| formula | space group | method | result |
|---|---|---|---|
| Hg3Te2I2 | I213 | SevenNet-l3i5 (machine-learned potential) | volume of the unit cell 1087 Å³; number of formula units Z 4 |
| TiNbSnC | P63mc | r²SCAN | volume of the unit cell (8 atoms) 122.1 Å³ |
| K3P | P63/mmc | PBEsol | volume of the unit cell 274.2 Å³; number of formula units Z 2; volume per atom 34.28 Å³ |
| Cd5S3Se2 | I-4m2 | LDA | volume of the unit cell 507.1 Å³; number of formula units Z 2 |